| crystal | symmetry | functional | remark | result |
|---|---|---|---|---|
| ordered Ga0.5In0.5As0.5Sb0.5 | P3m1 | DFT-LDA | - | unit cell volume 333.2 Å³; number of atoms in the cell 12 |
| CaAgSb | P-6m2 | GAM | doubtful: it relaxed to a cell whose proportions differ from the given one's by over 8% | unit cell volume (Z = 3) 245.2 Å³ |
| Al7CuTh4 | Fmm2 | DFT (r2SCAN) | - | unit cell volume (48 atoms) 1111 Å³ |
| bismuth magnesium titanate | R3 | DFT (r2SCAN) | - | unit cell volume (hexagonal axes) 378.3 Å³; number of atoms in the cell 30 |
| Ni2PtMn3 | Cmmm | DFT (PBEsol) | not the ground state | unit cell volume 153.6 Å³; number of formula units Z 2 |
| zinc-blende lead telluride | - | r2SCAN+rVV10 | - | unit cell volume 379.5 Å³; number of formula units Z 4; volume per atom 47.44 Å³ |
| PtFe2Cr | P4/mmm | DFT (r2SCAN) | - | unit cell volume (Z = 1) 52.64 Å³; volume per atom 13.16 Å³ |
| RhNbTaTi | F-43m | DFT (r2SCAN) | - | unit cell volume (Z = 4) 257.9 Å³ |